Computed values

- (112̄0)-oriented rhombohedral SrCu₃ surface [No. 166], film thickness 4.2 Å: N12-SX computed electronic band gap 0.00 eV
- Fm3̄m ZrO₂ (110) on Pnma LaYO₃ (001): r2SCAN+rVV10 with HSE06 band edges valence band offset (ZrO₂ relative to LaYO₃) 0.36 eV, conduction band offset (ZrO₂ relative to LaYO₃) -1.00 eV
- tetragonal Sr₂PtBiN [No. 123]: r2SCAN+rVV10 density of states at the Fermi level with spin-orbit coupling 0.28 per eV per atom
- TiVGe [Pnma], (100) surface, 9.9 Å film: DFT (PBEsol) (remark: doubtful: the cells may be in different spin or electronic states, so their differences needn't come from the stated change) surface energy σ 2.89 J/m^2